Calculated properties

Within r2SCAN+U shifted to the HSE06 gap, RbIn2MoF8 in C2/m is found to have a refractive index at 589 nm normal to the bc plane of 1.64, a refractive index at 589 nm for light polarized along b of 1.64 and a RI at 589 nm (along c) of 2.11. Ca$_{6}$MgIn$_{5}$ in Cmmm was studied in r²SCAN, where its width of the hyperbolic frequency range equals 0.00 eV and its mean imaginary dielectric constant ε₂ due to interband transitions at wavelengths of 800 to 2500 nm equals 15. CdBeTe$_{2}$ in I$\bar{4}$2d (at a temperature of 600 K) was studied in r2SCAN+rVV10, where its third-order anharmonic force in classically sampled thermal configurations as a percent of the harmonic force equals 29, its percentage contribution of four-phonon processes to the scattering of heat-carrying phonons equals 22 and its coherence contribution to lattice thermal conductivity in percent equals 4. Within r²SCAN, tellurium dioxide in C2 (at a temperature of 300 K) is found to have a κ-weighted median phonon group velocity for transport along the most conductive direction of 1.7 km/s and a median relaxation time τ of the heat carriers in the direction of maximum thermal conductivity of 1.1 ps. amorphous Hf62Al38 oxide was studied in r2SCAN with HSE06's shift (remark: a learned potential made the glass), where its calculated Tauc gap equals 5.609 eV and its refractive index at a wavelength of 633 nm equals 1.964. Within r2SCANh, Pb$_{4}$FeSb$_{6}$S$_{14}$ in P2$_{1}$/c is found to have a calculated smallest direct gap of 1.86 eV. Within EAM (force field), Fe$_{7}$Pt in P4/mmm is found to have a bulk elastic modulus of 204 GPa. Within HSE, Cu$_{3}$CrS$_{4}$ in P$\bar{4}$3m is found to have a calculated band gap in one spin channel of 2.82 eV. Within r²SCAN, SrPdGe$_{2}$Si in I4mm is found to have a V$_{zz}$ at the Si nucleus of -3.04 ×10²¹ V/m² and a silicon electric field gradient (EFG) asymmetry parameter of 0.00. Within r²SCAN, ScCoGe in P$\bar{6}$2m is found to have a wavelength of the dip in reflectivity of 570 nm and a reflectance R(λ$_{dip}$) of 46 %. Ba$_{2}$Sr$_{2}$Bi$_{2}$S in I4/mmm was studied in r2SCAN + spin-orbit coupling (remark: The undoped crystal's own electrons and holes change the coefficient by 10 μV/K or more up to 10¹⁸ per cm³ at 600 K and up to 10¹⁹ at 900 K, and the second set's often at heavier doping and lower temperature too. Those values hang on the gap, and on giving electrons and holes the same relaxation time. r2SCAN usually makes a gap too narrow), where its thermopower S (undoped, T = 300 K) equals -116 uV/K, its thermopower S (undoped, T = 600 K) equals -60 uV/K and its thermopower S (undoped, T = 900 K) equals -51 uV/K. VMn$_{4}$Ga$_{3}$ in P4/mmm was studied in r²SCAN, where its imaginary part of the dielectric constant due to interband transitions at 0.5 eV equals 49, its imaginary part of the dielectric constant due to interband transitions at 0.75 eV equals 30, its imaginary part of the dielectric constant due to interband transitions at 1 eV equals 24, its imaginary part of the dielectric constant due to interband transitions at 1.25 eV equals 27, its imaginary part of the dielectric constant due to interband transitions at 1.5 eV equals 26 and its imaginary part of the dielectric constant due to interband transitions at 2 eV equals 20.